Calculated properties

We ran r²SCAN on Ti5Ta2Pd (Fmm2, no. 42) and found that its energy above the ground-state hull is 104 meV/atom, its cohesion energy is 5.50 eV/atom, its electronic DOS g(EF) is 1.09 per eV per atom, its Sommerfeld constant without mass enhancement is 20.56 mJ/(mol K²), its mass per unit volume is 8.75 g/cm3 and its formation energy per atom including spin-orbit coupling is -0.073 eV/atom.
When PtNi4In (P-6m2, no. 187) is calculated with PBEsol+DMFT, the Sommerfeld constant is 36.534 mJ/(mol K²).
When Sc2ZrCo2 (C2/c, no. 15) is calculated with r²SCAN, the energy above the ground-state hull is 151 meV/atom, the cohesion energy is 4.76 eV/atom, the electronic DOS g(EF) is 0.80 per eV per atom, the Sommerfeld constant without mass enhancement is 9.40 mJ/(mol K²) and the mass per unit volume is 5.58 g/cm3.
When Y3NiAl3Ge2 (P-62m, no. 189) is calculated with r²SCAN, the vibrational entropy at 50 K is 18.0 J/(mol K), the vibrational entropy at 100 K is 79.2 J/(mol K), the vibrational entropy at 200 K is 194.4 J/(mol K), the vibrational entropy at 298 K is 275.4 J/(mol K), the vibrational entropy at 600 K is 426.6 J/(mol K) and the vibrational entropy at 1000 K is 540.0 J/(mol K).
When Pb2BiI (R-3m, no. 166) is calculated with r²SCAN, the lowest zone-center optical phonon frequency (negative if imaginary) is 36.08 cm-1, the αV/3 (300 K) is 23.60 ppm/K, the Grüneisen constant γ at 300 K is 2.021, the heat capacity at constant pressure (300 K) is 103.28 J/(mol K) and the entropy at 298.15 K is 238.72 J/(mol K).
When HgZn(SeCN)4 (I-4, no. 82) is calculated with r²SCAN, the vibrational entropy at 50 K is 91 J/(mol K), the vibrational entropy at 100 K is 189 J/(mol K), the vibrational entropy at 200 K is 333 J/(mol K), the vibrational entropy at 298 K is 437 J/(mol K), the vibrational entropy at 600 K is 640 J/(mol K) and the vibrational entropy at 1000 K is 802 J/(mol K).
When Tm (R-3m, no. 166) is calculated with r²SCAN, the energy above the ground-state hull is 6 meV/atom, the electronic DOS g(EF) is 0.69 per eV per atom, the Sommerfeld constant without mass enhancement is 1.64 mJ/(mol K²), the mass per unit volume is 9.26 g/cm3 and the net magnetic moment excluding 4f moments is 0.00 μB per formula unit. When Tm (P63/mmc) is measured, the Sommerfeld coefficient is 19.7 mJ/(mol K²) (low-temperature specific heat). When Tm (hexagonal, P63/mmc) is measured, the density is 9.318 g/cm³ (293 K).
We ran r²SCAN on Sc2GaP (Cmcm, no. 63) and found that its energy above the ground-state hull is 8 meV/atom, its cohesion energy is 4.75 eV/atom, its electronic DOS g(EF) is 0.47 per eV per atom, its Sommerfeld constant without mass enhancement is 4.40 mJ/(mol K²) and its mass per unit volume is 4.07 g/cm3.
We ran PBEsol+DMFT on ZrTiNbN3 (Imm2, no. 44) and found that its Sommerfeld constant is 5.862 mJ/(mol K²).
When CaZn2P2 (P-3m1, no. 164) is calculated with r²SCAN, the CV,m at 50 K is 28.0 J/(mol K), the CV,m at 100 K is 68.5 J/(mol K), the CV,m at 200 K is 104.0 J/(mol K), the CV,m at 298 K is 114.5 J/(mol K), the CV,m at 600 K is 122.0 J/(mol K) and the CV,m at 1000 K is 123.5 J/(mol K).
When Ag3Cd4 (Immm) is calculated with r²SCAN, the energy above the ground-state hull is 15 meV/atom, the cohesion energy is 1.89 eV/atom, the electronic DOS g(EF) is 0.24 per eV per atom, the Sommerfeld constant without mass enhancement is 3.92 mJ/(mol K²) and the mass per unit volume is 9.63 g/cm3.
When Sc4RhCo2Hg (R-3m, no. 166) ((0001) biaxial strain, ε = +2.4%) is calculated with PBEsol+DMFT, the Sommerfeld constant is 17.184 mJ/(mol K²).
When amorphous Al58Sc22Si20 oxide is calculated with r2SCAN+rVV10 (remark: a learned potential made the glass), the S_vib at T = 300 K is 1.71 k_B per atom and the ZPE is 89.8 meV/atom.
When Rh2Ir9Pt (P4/mmm, no. 123) is calculated with r²SCAN, the energy above the ground-state hull is 42 meV/atom, the cohesion energy is 6.70 eV/atom, the electronic DOS g(EF) is 1.07 per eV per atom, the Sommerfeld constant without mass enhancement is 30.2 mJ/(mol K²), the mass per unit volume is 20.76 g/cm3 and the formation energy per atom including spin-orbit coupling is 0.013 eV/atom.
We ran r²SCAN on CaMo2B6 (Immm, no. 71) and found that its energy above the ground-state hull is 77 meV/atom, its cohesion energy is 6.03 eV/atom, its electronic DOS g(EF) is 0.33 per eV per atom, its Sommerfeld constant without mass enhancement is 7.02 mJ/(mol K²) and its mass per unit volume is 5.27 g/cm3.
We ran r²SCAN on Pd6PtZn (Fm-3m, no. 225) and found that its energy above the ground-state hull is 0.0 meV/atom, its cohesion energy is 4.17 eV/atom, its electronic DOS g(EF) is 1.39 per eV per atom, its Sommerfeld constant without mass enhancement is 26.24 mJ/(mol K²), its mass per unit volume is 12.69 g/cm3 and its formation energy per atom including spin-orbit coupling is -0.203 eV/atom.